formula  symmetry  system  functional  result
rhombohedral CeRbTeSe  R3m  -  r2SCAN+rVV10  average Bader charge of Rb 0.78 e; average Bader charge of Ce 1.77 e; average Bader charge of Te -1.23 e; average Bader charge of Se -1.32 e
hexagonal Sc<sub>2</sub>AsTe  P6<sub>3</sub>/mmc  -  r2SCAN+rVV10  width of the hyperbolic energy window 0.47 eV; C*<sub>ab</sub> 3; CIE L* 65; redness (a*) 3; b* color value (+ yellow, − blue) 0.0; minimum plasma energy over polarizations 1.19 eV
monoclinic BiSb<sub>3</sub>S<sub>4</sub>Te<sub>2</sub>  Cm  +2% axial strain in the [010] direction  r2SCAN+D3(BJ)  cell volume per atom 27.7 Å3/atom
monoclinic C<sub>4</sub>H<sub>13</sub>Cl<sub>2</sub>N<sub>5</sub>O<sub>2</sub>  C2/c  -  r2SCAN+rVV10  E(VB) − E(VB−1) 0.08 eV